DFT results

GeSe2 [R-3m, no. 166] was studied in rev-vdW-DF2, where its unit-cell volume (hexagonal axes, 9 atoms) equals 211.3 Å³.

Within r2SCAN+U, CsCoAcF6 [Imma] is found to have a unit-cell volume (Z = 4) of 661.7 Å³.